DFT results

Pt<sub>2</sub>YZn<sub>4</sub> [P4<sub>2</sub>/mnm] | DFT (r2SCAN) | net magnetic moment: 0.00 μB per atom
RuZn<sub>3</sub>Zr<sub>2</sub> [R-3m] | DFT (r2SCAN) | quadrupole coupling size (Ru): 51.0 MHz | highest NQR line (Ru): 15.3 MHz | field gradient Vzz (Zn): -4.81 ×10²¹ V/m² | field gradient's asymmetry (Zn): 0.46 | quadrupole coupling size (Zn): 14.2 MHz | highest NQR line (Zn): 4.10 MHz
IMnTe [Pmmn] | r²SCAN+rVV10 | magnetisation: 0.52 T | spin polarisation at Fermi level: 100 %
Br<sub>6</sub>KPmSr [P-31c] | r²SCAN+rVV10 | electron mass (in the ab plane): 3.0 m_e | electron mass (along c): 13 m_e